DFT results

According to PBEsol+DMFT, Cs2 F6 Li1 Rh1 (P3̄m1) has a largest paramagnetic-state d-shell local moment at long times of 0.044 μ_B and a largest instantaneous d-shell magnetic moment of 0.807 μ_B. According to r2SCAN+rVV10, Br3 Cu2 I3 Te1 (P1) (remark: doubtful) has an electron band mass of 0.54 m₀. According to r²SCAN, the Bi2 Ca1 O9 Ta2(111) surface (Cmc2₁) has an E_surf of 1.01 J m-2. At the HSE06 level, Bi1 Br6 Rb1 Sr1 (P3̄1c) shows a computed bandgap of 4.68 eV. According to r2SCAN+rVV10 with HSE06 band edges, CdAs₂ (110)/RbDyO₂ (0001) (remark: 4f levels left out) has a valence band offset (CdAs₂ relative to RbDyO₂) of 1.09 eV and a conduction band offset (CdAs₂ relative to RbDyO₂) of -3.04 eV. According to r2SCAN with spin–orbit coupling, Ag2 O6 Te1 Zn2 (C2/m) (remark: The undoped crystal's own electrons and holes change the coefficient by 10 μV/K or more up to 10¹⁸ per cm³ at 900 K, and the second set's often at heavier doping and lower temperature too. Those values hang on the gap, and on giving electrons and holes the same relaxation time. r2SCAN usually makes a gap too narrow. HSE06 gives these bands a gap of 2.12 eV) has a largest principal value of the undoped σ/τ tensor at 600 K of 0.00017 ×10¹⁸ per Ω m s, a largest principal value of the undoped σ/τ tensor at 900 K of 0.010 ×10¹⁸ per Ω m s, an undoped conductivity-to-relaxation-time ratio in the second most conductive principal direction at 600 K of 0.00016 ×10¹⁸ per Ω m s, an undoped conductivity-to-relaxation-time ratio in the second most conductive principal direction at 900 K of 0.010 ×10¹⁸ per Ω m s, an undoped σ/τ along the least conducting axis at 600 K of 0.00014 ×10¹⁸ per Ω m s and an undoped σ/τ along the least conducting axis at 900 K of 0.0088 ×10¹⁸ per Ω m s. At the MACE-MPA-0 (machine-learned potential) level, Cu2 Ga1 S4 V1 (I4̄) shows a Voigt–Reuss–Hill shear modulus of 20.69 GPa, a Young's modulus (Voigt–Reuss–Hill average) of 56.49 GPa, a C11 of 84.32 GPa, a C12 of 62.39 GPa, a C13 of 61.64 GPa and a C33 of 89.05 GPa. At the r2SCAN with spin–orbit coupling level, Cr3 S2 Se2 (C2/m) shows a MAE density of 0.058 MJ/m³, a MCA energy of 0.016 meV per magnetic atom, an anisotropy field of 0.16 T, a magnetic hardness parameter κ of 0.31, a theoretical (BH)_max of 94 kJ/m³ and a spin magnetization of 0.88 T.